{"compound": "tetragonal BiLaOS2", "method": "r2SCAN+rVV10", "ΔE(VB1–VB2) [eV]": 0.00}